Calculated properties

Compound  Space group  Case  Functional  Result  measured
Fe2O3  C2/m  element: Fe  harmonic phonons (r²SCAN+U, with PBEsol+U's Born charges)  first phononic bandgap edge ratio f<sub>upper</sub>/f<sub>lower</sub> from r2SCAN+U (1 when there is no gap) 1; E<sub>ZPE</sub> (r²SCAN+U) 67.6 meV atom⁻¹; vibrational entropy at 298 K (r2SCAN+U) 94.5 J/(mol K); r2SCAN+U harmonic constant-volume heat capacity at 298 K 94.5 J/(mol K); average vibrational frequency of Fe atoms (r2SCAN+U) 260 cm^-1; Fe mean force constant ⟨F⟩ from r2SCAN+U 292 N/m  Fe2O3 (R-3c): heat capacity 105 J/(mol K) (298 K); Fe2O3 (hematite, R-3c): standard entropy 90 J/(mol K) (298 K)
Nd<sub>8</sub>BiCr<sub>7</sub>O<sub>24</sub> (neodymium bismuth chromium oxide)  P-1  -  harmonic phonons (r²SCAN+U, with PBEsol+U's Born charges)  first phononic bandgap edge ratio f<sub>upper</sub>/f<sub>lower</sub> from r2SCAN+U (1 when there is no gap) 1.02; E<sub>ZPE</sub> (r²SCAN+U) 61.5 meV atom⁻¹; vibrational entropy at 298 K (r2SCAN+U) 816 J/(mol K); r2SCAN+U harmonic constant-volume heat capacity at 298 K 788 J/(mol K)  -
LiCuO<sub>2</sub> (lithium copper oxide)  R-3m  -  harmonic phonons (r²SCAN+U+rVV10, with PBEsol+U's Born charges)  first phononic bandgap edge ratio f<sub>upper</sub>/f<sub>lower</sub> from r2SCAN+U (1 when there is no gap) 1; E<sub>ZPE</sub> (r²SCAN+U) 68.3 meV atom⁻¹; vibrational entropy at 298 K (r2SCAN+U) 62.0 J/(mol K); r2SCAN+U harmonic constant-volume heat capacity at 298 K 76.4 J/(mol K); harmonic volumetric heat capacity at 298 K (dispersion-corrected r2SCAN+U) 3.75 MJ/(m³·K)  -
LaCuO3  R-3c  -  harmonic phonons (r²SCAN+U, with PBEsol+U's Born charges)  first phononic bandgap edge ratio f<sub>upper</sub>/f<sub>lower</sub> from r2SCAN+U (1 when there is no gap) 1; E<sub>ZPE</sub> (r²SCAN+U) 56.1 meV atom⁻¹; vibrational entropy at 298 K (r2SCAN+U) 110.5 J/(mol K); r2SCAN+U harmonic constant-volume heat capacity at 298 K 102.5 J/(mol K)  -
Gd<sub>3</sub>CuO<sub>6</sub> (gadolinium copper oxide)  P-1  -  harmonic phonons (r²SCAN+U, with PBEsol's Born charges)  first phononic bandgap edge ratio f<sub>upper</sub>/f<sub>lower</sub> from r2SCAN+U (1 when there is no gap) 1.02; E<sub>ZPE</sub> (r²SCAN+U) 58.1 meV atom⁻¹; vibrational entropy at 298 K (r2SCAN+U) 221 J/(mol K); r2SCAN+U harmonic constant-volume heat capacity at 298 K 201 J/(mol K)  -
V<sub>6</sub>CdCu<sub>9</sub>Rb<sub>2</sub>O<sub>26</sub>  Pm  -  harmonic phonons (r²SCAN+U, with PBEsol+U's Born charges)  first phononic bandgap edge ratio f<sub>upper</sub>/f<sub>lower</sub> from r2SCAN+U (1 when there is no gap) 1.03; E<sub>ZPE</sub> (r²SCAN+U) 66.1 meV atom⁻¹; vibrational entropy at 298 K (r2SCAN+U) 959 J/(mol K); r2SCAN+U harmonic constant-volume heat capacity at 298 K 840 J/(mol K)  -
Li<sub>4</sub>MoO<sub>5</sub> (lithium molybdenum oxide)  P-1  -  r²SCAN+U, harmonic  first phononic bandgap edge ratio f<sub>upper</sub>/f<sub>lower</sub> from r2SCAN+U (1 when there is no gap) 1; E<sub>ZPE</sub> (r²SCAN+U) 72.5 meV atom⁻¹; vibrational entropy at 298 K (r2SCAN+U) 159 J/(mol K); C<sub>V</sub>/V (r2SCAN+U, harmonic, T = 298 K) 3.49 MJ/(m³·K)  -
MnFe<sub>3</sub>O<sub>5</sub> (manganese iron oxide)  Cmcm  -  harmonic phonons (r²SCAN+U, with PBEsol+U's Born charges)  first phononic bandgap edge ratio f<sub>upper</sub>/f<sub>lower</sub> from r2SCAN+U (1 when there is no gap) 1; E<sub>ZPE</sub> (r²SCAN+U) 59.6 meV atom⁻¹; vibrational entropy at 298 K (r2SCAN+U) 178.2 J/(mol K); r2SCAN+U harmonic constant-volume heat capacity at 298 K 180.9 J/(mol K)  -